DFT results

Au3In intermetallic [#221] by r²SCAN => net magnetic moment 0.00 μB per formula unit
Mo3B4 (molybdenum boride) [#71] by r²SCAN => total magnetic moment 0.00 μB/formula unit
Tl2Au2PuSe4 [C2/m] by r2SCAN+rVV10 => magnetic moment per formula unit 0.00 μB
wurtzite ZnTe by r2SCAN+rVV10 => total magnetic moment per formula unit 0.00 μB
tau-boride Ni21Zr2B6 by r²SCAN => total spin moment 0.00 μB/formula unit
TiCo5As [P4/mmm] by r²SCAN (remark: doubtful; another spin order may be lower) => net moment 3.85 μB/formula unit
HfPtCu intermetallic [#62] by r²SCAN => magnetic moment 0.00 μB per formula unit
NaAgI2 (sodium silver iodide) [#166] by r²SCAN => total magnetic moment per formula unit 0.00 μB
Cu2YAs2O4Te2 [#12] by r²SCAN => magnetic moment per formula unit 0.00 μB
Mn2CoPb intermetallic [#216] by SOGGA (remark: another spin order may be lower) => net moment 7.06 μB per formula unit
USn3 intermetallic [#221] by PBEsol+SOC (remark: not the ground state; doubtful) => net moment per formula unit 0.87 μB
Gd3MnGaS7 (gadolinium manganese gallium sulfide) [#173] by PBE+U => total magnetic moment per formula unit 0.00 μB
SrCaFe2O6 [P4/mmm] by PBEsol (remark: another spin order may be lower) => magnetic moment 6.93 μB/formula unit
NaNdC2O6 [#26] by r2SCAN+rVV10 (remark: 4f moments left out) => net moment 0.00 μB/formula unit
Mo2Ru3Co intermetallic [#8] by PBEsol => total spin moment 0.22 μB per formula unit
χ-Co3W by LDA => total spin moment 0.44 μB/formula unit
BaRuO4 (barium ruthenium oxide) [#141] by SCAN => net moment 0.00 μB per formula unit
MnV2Te3 (manganese vanadium telluride) [#193] by r²SCAN => magnetic moment 0.00 μB/formula unit
Fe5Co3PdNi intermetallic [#99] by vdW-DF (remark: another spin order may be lower) => net magnetic moment 19.64 μB/formula unit
PdPtZn2 intermetallic [#123] by PBEsol => net moment 0.00 μB/formula unit
Pd2Sb (palladium antimonide) [#36] by r²SCAN => magnetic moment 0.00 μB/formula unit
MnW3B8 (manganese tungsten boride) [#69] by optB88-vdW (remark: not the ground state) => magnetic moment 3.39 μB/formula unit
CePd2As2 (cerium palladium arsenide) [#139] by r²SCAN => total magnetic moment 0.9 μB/formula unit
MnCo5 [P4/mmm] by r²SCAN => net magnetic moment 12.88 μB/formula unit